compound; space group; theory; result
SrSiP2; C2/c; r²SCAN; "minimum silicon–phosphorus bond distance d_min 2.23 Å; minimum strontium–phosphorus bond distance d_min 3.02 Å"
C2H6ClN5O4; P-1; r2SCAN+rVV10; "minimum hydrogen–nitrogen bond distance d_min 1.01 Å; minimum carbon–nitrogen bond distance d_min 1.31 Å; minimum oxygen–chlorine bond distance d_min 1.45 Å"
Ta3Ru4Ge; Pmmm; r²SCAN; "minimum ruthenium–germanium bond distance d_min 2.68 Å; minimum tantalum–ruthenium bond distance d_min 2.69 Å"
RbAu2F8; P-1; r²SCAN; "minimum gold–fluorine bond distance d_min 1.90 Å; minimum rubidium–fluorine bond distance d_min 2.88 Å"
CuNiMnSe4; Imma; r²SCAN; "minimum copper–selenium bond distance d_min 2.37 Å; minimum nickel–selenium bond distance d_min 2.46 Å; minimum manganese–selenium bond distance d_min 2.51 Å"
Y2PtIn8; P4/mmm; r²SCAN; "minimum platinum–indium bond distance d_min 2.78 Å; d_NN(In–In) 3.03 Å; minimum yttrium–indium bond distance d_min 3.23 Å"
Sc3Zr; P63/mmc; r²SCAN; minimum scandium–zirconium bond distance d_min 3.21 Å
TiCuZn6; P4/mmm; r²SCAN; "minimum copper–zinc bond distance d_min 2.59 Å; d_NN(Zn–Zn) 2.59 Å; minimum titanium–zinc bond distance d_min 2.70 Å"
Cs2PtTe2; Immm; r2SCAN+rVV10; "minimum platinum–tellurium bond distance d_min 2.66 Å; minimum cesium–tellurium bond distance d_min 3.78 Å"
RbTlW2O8; P-3m1; r²SCAN; "minimum tungsten–oxygen bond distance d_min 1.74 Å; minimum thallium–oxygen bond distance d_min 2.21 Å; minimum rubidium–oxygen bond distance d_min 3.01 Å"
V3Mo5; Im-3m; r²SCAN; "d_NN(Mo–Mo) 2.67 Å; minimum vanadium–molybdenum bond distance d_min 2.67 Å"
TlPbCrCl6; P312; r2SCAN+U+rVV10; "minimum chromium–chlorine bond distance d_min 2.37 Å; minimum lead–chlorine bond distance d_min 2.88 Å; minimum thallium–chlorine bond distance d_min 3.14 Å"
BaZnIn3; I4mm; r²SCAN; "minimum zinc–indium bond distance d_min 2.69 Å; minimum barium–indium bond distance d_min 3.63 Å"
LaCuSi3; I4mm; r²SCAN; "minimum copper–silicon bond distance d_min 2.41 Å; minimum lanthanum–silicon bond distance d_min 3.18 Å"
In3PTe3; Pmn21; r2SCAN+rVV10; "minimum indium–phosphorus bond distance d_min 2.55 Å; minimum indium–tellurium bond distance d_min 2.73 Å"
La4PdAu; P4/mcc; r²SCAN; "minimum lanthanum–palladium bond distance d_min 3.16 Å; minimum lanthanum–gold bond distance d_min 3.23 Å"
TmCuSi; P63/mmc; r²SCAN; "minimum copper–silicon bond distance d_min 2.35 Å; minimum thulium–copper bond distance d_min 2.99 Å"
V2CrPd8; C2/m; r²SCAN; "minimum vanadium–palladium bond distance d_min 2.64 Å; minimum chromium–palladium bond distance d_min 2.70 Å"
Mg2FeV3O11; P-1; r2SCAN+U; "minimum vanadium–oxygen bond distance d_min 1.62 Å; minimum magnesium–oxygen bond distance d_min 1.93 Å; minimum iron–oxygen bond distance d_min 1.97 Å"
Ag2PbPdCl8; P2/m; r2SCAN+rVV10; "minimum palladium–chlorine bond distance d_min 2.37 Å; minimum silver–chlorine bond distance d_min 2.60 Å; minimum lead–chlorine bond distance d_min 2.78 Å"
Ti6MoAl5; Cmmm; r²SCAN; "minimum titanium–aluminum bond distance d_min 2.68 Å; minimum titanium–molybdenum bond distance d_min 2.73 Å"
NaYP2O7; P21; r²SCAN; "minimum phosphorus–oxygen bond distance d_min 1.51 Å; minimum yttrium–oxygen bond distance d_min 2.19 Å; minimum sodium–oxygen bond distance d_min 2.33 Å"
Ce5CuSn3; P63/mcm; r²SCAN; "minimum cerium–copper bond distance d_min 3.07 Å; minimum cerium–tin bond distance d_min 3.23 Å; d_NN(Ce–Ce) 3.30 Å"
Tm2Ni3B6; Cmmm; r²SCAN; "d_NN(B–B) 1.72 Å; minimum nickel–boron bond distance d_min 2.11 Å; minimum thulium–boron bond distance d_min 2.70 Å"
V4GeC2P; P-6m2; r²SCAN; "minimum vanadium–carbon bond distance d_min 2.03 Å; minimum vanadium–phosphorus bond distance d_min 2.40 Å; minimum vanadium–germanium bond distance d_min 2.62 Å"
Ag2MgAsSe4; I-4; r2SCAN+rVV10; "minimum arsenic–selenium bond distance d_min 2.48 Å; minimum magnesium–selenium bond distance d_min 2.57 Å; minimum silver–selenium bond distance d_min 2.62 Å"
Ba2NiRuGa6; R-3m; r²SCAN; "minimum nickel–gallium bond distance d_min 2.40 Å; minimum ruthenium–gallium bond distance d_min 2.45 Å; minimum barium–gallium bond distance d_min 3.43 Å"
Y4SiCBi; Cmcm; r²SCAN; "minimum yttrium–carbon bond distance d_min 2.38 Å; minimum yttrium–silicon bond distance d_min 3.05 Å; minimum yttrium–bismuth bond distance d_min 3.09 Å"
SrRuZn3; C2/m; r²SCAN; "d_NN(Zn–Zn) 2.47 Å; minimum ruthenium–zinc bond distance d_min 2.50 Å; minimum strontium–zinc bond distance d_min 3.19 Å"
Sc2MgRh; Fm-3m; r²SCAN; "minimum scandium–magnesium bond distance d_min 2.91 Å; minimum scandium–rhodium bond distance d_min 2.91 Å"
Rb2PaNpTe4; P2/m; r2SCAN+rVV10; "minimum protactinium–tellurium bond distance d_min 3.15 Å; minimum neptunium–tellurium bond distance d_min 3.17 Å; minimum rubidium–tellurium bond distance d_min 3.60 Å"
Tl3Pb2NpS6; C2/m; r2SCAN+rVV10; "minimum neptunium–sulfur bond distance d_min 2.61 Å; minimum lead–sulfur bond distance d_min 2.94 Å; minimum thallium–sulfur bond distance d_min 3.09 Å"